Simulation summary

Ta₂MoCo₉ (P-3m1, no. 164)
functional: r2SCAN+rVV10
unit-cell volume (12 atoms): 137.0 Å³

Y₂P₄O₁₃ (C222₁, no. 20)
functional: r2SCAN+rVV10
unit cell volume (76 atoms): 1035 Å³